DFT results

Calculations on monoclinic CdCu2S3SeSn in No. 8 with HSE06+D3 yield a magnetic moment of 0.00 μB/formula unit.
Calculations on tetragonal divanadium pentoxide in No. 129 with DFT-HSE06 yield a total magnetic moment of 0.00 μB/formula unit.
With DFT (LDA), we obtain for Cs2InCrCl6 in Fm-3m (remark: not the ground state) a magnetic moment of 3.0 μB/formula unit.
Calculations on Sr4Fe4O11 in Cmmm with r2SCAN+U yield a total magnetic moment of 0.00 μB/formula unit.
With DFT-r2SCAN, we obtain for hexagonal La3Pt5Si in No. 189 a total spin moment of 0.00 μB/formula unit.
Calculations on NaNbN2 in I-42d with r2SCAN+rVV10 yield a magnetic moment of 0.00 μB/formula unit.
Calculations on hexagonal AsInLaN in No. 186 with DFT-HSE06 yield a magnetic moment of 0.00 μB per formula unit.
With DFT-PBE, we obtain for orthorhombic Cr2La2Pb7Y in No. 65 (remark: another spin order may be lower) a net magnetic moment of 7.38 μB per formula unit.